Calculated properties

Compound & Space group & Theory & Result \\
\hline
AlInCO & P3m1 & PBEsol & unit-cell volume (Z = 1) 56.56 Å³ \\
Eu₂TiO₄ & I4/mmm & PBE & unit-cell volume 189.1 Å³; number of atoms in the cell 14 \\
PbFe2I8 & C2/m & r²SCAN+U+rVV10 & unit-cell volume 917.0 Å³; number of formula units Z 2 \\
Ti₃Ru₃Ir₂RhAl₃ & Imm2 & r2SCAN & unit-cell volume (Z = 2) 333.2 Å³ \\
AlSi₂C₂N & Cmc2₁ & r²SCAN+rVV10 & unit-cell volume (24 atoms) 248.6 Å³; volume per atom 10.36 Å³ \\
Mo₃WO₁₂ & P1 & PBEsol & unit-cell volume 213.7 Å³; number of formula units Z 1 \\
Sn₃SSeTe & Cm & MACE-MPA-0 (machine-learned potential) & unit-cell volume (Z = 2) 343.0 Å³; volume per atom 28.58 Å³ \\
Ga₄NP₂As & I-42m & HSE06 & unit-cell volume 291.0 Å³; number of formula units Z 2; volume per atom 18.19 Å³ \\